MgInCrO4 (P4122) was studied in r2SCAN+U shifted to the HSE06 gap, where its n(0) equals 1.96, its high-frequency dielectric constant equals 3.85, its refractive index at a wavelength of 589 nm equals 2.01, its birefringence Δn at long wavelengths equals 0.006, its birefringence at 589 nm equals 0.006 and its Abbe number equals 29.